HSE06 predicts that substitutional B on the Ge site in α-quartz GeO2 (remark: the host may rearrange around B_Ge(+1)) has a M_tot (q = +1) of 2 μB.
HSE06 predicts that a defect pair of an As monovacancy and substitutional Se on the As site in ZB GaAs (remark: Se_As–v_As can rearrange into a lower defect) has a M_tot (q = +2) of 0 μB.
HSE06 gives a defect pair of a Li interstitial defect and substitutional Mg on the Ga site in wurtzite GaN [P6_3mc, No. 186] a M_tot (q = 0) of 0 μB.
HSE06 gives a defect pair of a Ga monovacancy and substitutional Mg on the Zn site in InGaZnO4 [P2/m, No. 10] (chemically ordered alloy) a M_tot (q = -3) of 0 μB.
HSE06 gives a K interstitial defect in α-quartz SiO2 a M_tot (q = +1) of 0 μB.
HSE06 gives a defect pair of substitutional Y on the Hf site and substitutional N on the O site in hafnon (HfSiO4) a M_tot (q = 0) of 2 μB, a M_tot (q = -1) of 1 μB and a M_tot (q = -2) of 0 μB.
HSE06 predicts that a defect pair of substitutional N on the O site and substitutional Lu on the Hf site in monoclinic HfO2 has a M_tot (q = -2) of 0 μB.
HSE06 predicts that B on Si's site next to Ge on Si's site in beta-Si3N4 [P63/m] has a M_tot (q = 0) of 1 μB and a M_tot (q = -1) of 0 μB.
HSE06 gives a defect pair of substitutional B on the Si site and substitutional As on the Si site in 4H-SiC [P6_3mc, No. 186] a M_tot (q = 0) of 0 μB.
HSE06 gives a defect pair of substitutional Zr on the Ga site and substitutional C on the O site in β-Ga2O3 [C2/m, No. 12] (remark: C_O–Zr_Ga(+5) has rearranged away from the named sites; C_O–Zr_Ga(+5) may not be converged) a M_tot (q = +5) of 0 μB.
HSE06 gives a defect pair of a F interstitial defect and substitutional Hf on the Zr site in monoclinic ZrO2 (remark: Hf_Zr–F_i can rearrange into a lower defect) a M_tot (q = 0) of 1 μB and a M_tot (q = -1) of 0 μB.
HSE06 predicts that a defect pair of substitutional Zn on the Al site and substitutional Be on the Al site in 2H-AlN has a M_tot (q = -1) of 1 μB and a M_tot (q = -2) of 0 μB.